{"compound": "LaNbGe3", "space_group": "P6_3/mmc", "method": "r2SCAN", "magnetic moment per formula unit [μB]": 0.00}
{"compound": "NaHS", "space_group": "P21/m", "method": "r2SCAN", "total magnetic moment [μB per formula unit]": 0.00}
{"compound": "HgGa2Se2", "space_group": "P-3m1", "method": "HSE06+D3", "total spin moment [μB per formula unit]": 0.00}
{"compound": "MoCo3", "space_group": "P-6m2", "method": "PBE", "remark": "other calculations of this phase find no net moment", "magnetic moment per formula unit [μB]": 4.16}
{"compound": "TaMoO4", "space_group": "Cmmm", "method": "r2SCAN+U", "magnetic moment per formula unit [μB]": 0.00}
{"compound": "Li4FeVTe2O12", "space_group": "P1", "method": "r2SCAN+U", "net magnetic moment per formula unit [μB]": 0.00}
{"compound": "BeFeF5", "space_group": "Cmc2_1", "method": "r2SCAN+U", "total magnetic moment [μB/formula unit]": 0.00}
{"compound": "In4PS8", "space_group": "F-43m", "method": "r2SCAN", "magnetic moment [μB/formula unit]": 0.00}
{"compound": "CaPd4Te2", "space_group": "P4_2/mnm", "method": "PBEsol", "magnetic moment [μB/formula unit]": 0.00}
{"compound": "Li32ScHf15N31", "space_group": "Cm", "method": "r2SCAN", "magnetic moment per formula unit [μB]": 0.00}
{"compound": "GaAl4As5", "space_group": "I-4", "method": "r2SCAN+rVV10", "total magnetic moment [μB/formula unit]": 0.00}
{"compound": "NiRu3Co2", "space_group": "Amm2", "method": "PBEsol", "remark": "another spin order may be lower", "magnetic moment per formula unit [μB]": 1.86}
{"compound": "Gd2CuPtAl8Ge4", "space_group": "C2/m", "method": "r2SCAN", "remark": "another spin order may be lower", "magnetic moment per formula unit [μB]": 14.27}
{"compound": "Mg6Ta10C15", "space_group": "Im-3m", "method": "r2SCAN", "remark": "the magnetic order is undecided", "net moment [μB per formula unit]": 0.99}
{"compound": "YRhO3", "space_group": "Pnma", "method": "HSE06", "magnetic moment [μB per formula unit]": 0.00}
{"compound": "BiZrO4", "space_group": "P-1", "method": "HSE06", "net magnetic moment [μB per formula unit]": 0.00}